We ran DFT-r2SCAN on cubic PbCa$_{3}$O$_{4}$ (Pm$\bar{3}$m, cubic) and found that its unit cell volume (8 atoms) is 120.2 Å³. When tetragonal CuAlSnSe$_{4}$ (I$\bar{4}$, tetragonal) is calculated with DFT-HSE06, the unit cell volume is 355.9 Å³, the number of atoms in the cell is 14 and the volume per atom is 25.42 Å³. We ran MACE-MPA-0+D3(BJ) (machine-learned potential) on rhombohedral TaS$_{2}$H (R3m, rhombohedral) and found that its unit cell volume (hexagonal axes) is 178.2 Å³ and its number of atoms in the cell is 12. We ran CHGNet 0.3.0 (machine-learned potential) on Fe5NiO8 (R-3m) (remark: not the ground state) and found that its unit cell volume (hexagonal axes, 42 atoms) is 466.4 Å³. When cubic Au$_{6}$InO$_{8}$ (Fm$\bar{3}$m, cubic) is calculated with DFT-r2SCAN, the unit cell volume is 991.1 Å³ and the number of atoms in the cell is 60. When orthorhombic Ti$_{2}$NbNi$_{3}$Cu$_{3}$Al$_{3}$ (Imm2, orthorhombic) is calculated with DFT-PBEsol, the unit cell volume is 310.9 Å³ and the number of atoms in the cell is 24. When α-LiAlO2 (R-3m) is calculated with PET-MAD-S 1.6 (machine-learned potential), the unit cell volume (hexagonal axes, 12 atoms) is 95.41 Å³. When rhombohedral Cd$_{6}$ZnS$_{7}$ (R3m, rhombohedral) is calculated with DFT-r2SCAN, the unit cell volume (hexagonal axes, 42 atoms) is 1030 Å³.